Calculated properties

- amorphous Sn65Ga27Zn8 oxide: r2SCAN+rVV10 (remark: a learned potential made the glass) mass density 6.238 g/cc, elastic modulus 131.213 GPa, average number of nearest neighbors per cation 5.475, mean nearest-neighbour bond distance 2.024 Å, per-atom formation energy -1.800 eV per atom
- orthorhombic selenium dichloride [P2₁2₁2₁, orthorhombic], (103) slab: r2SCAN+D4 specific surface energy 0.12 J m-2
- monoclinic ZrTi₂Nb₂ [P2/c, monoclinic]: r2SCAN meta-GGA Bader volume averaged over Zr sites 18.3 Å3, Bader volume averaged over Ti sites 14.1 Å3, Bader volume averaged over Nb sites 23.5 Å3
- hcp Co [P63/mmc], +3% shear strain between [1-100] and [0001]: r2SCAN meta-GGA min. optical phonon freq. at Γ (imag. as negative) -250.5 1/cm
- tetragonal tantalum tetratelluride [P4/mcc, tetragonal]: r2SCAN+rVV10 width of the hyperbolic region 0.02 eV, interband ε_2 averaged over 800–2500 nm 12
- monoclinic Ca₂ZnRhO₆ [P2₁/c, monoclinic]: r2SCAN meta-GGA elastic tensor component C11 217 GPa, elastic tensor component C12 110 GPa, elastic tensor component C13 113 GPa, elastic tensor component C22 223 GPa, elastic tensor component C23 121 GPa, elastic tensor component C33 231 GPa
- Zr2TaMoC4 [P1], Ti substituting for Ta, 1 in 4: PET-OMat-S (machine-learned potential) substitution energy E_sub -0.30 eV
- orthorhombic Cs₆Ni₅F₁₆ [Cmce, orthorhombic]: r2SCAN+U theoretical E_gap 5.03 eV
- IrBrF2 [C2/m]: r2SCAN+rVV10 convex hull distance ΔE_hull 57 meV atom⁻¹, crystal binding energy relative to isolated atoms 3.81 eV per atom, ρ 7.43 g/cc, ΔH_f (incl. SOC) -1.118 eV per atom
- CrH2F2 [C2/m]: r2SCAN+SOC MAE density 1.06 MJ/m³, magnetocrystalline anisotropy (MCA) 0.39 meV per magnetic atom
- Pt₃Sn(111) in contact with rock salt-type NbC(110): r2SCAN+rVV10 interfacial distance 2.18 Å
- tetragonal Ca₃Sc₂Cr₂As₂O₅ [I4/mmm, tetragonal]: DFT (PBEsol) electronic DOS in a window of about ±0.4 eV centered on the Fermi energy 0.260 states/eV per atom, largest local magnetic moment (spin contribution) 2.315 μB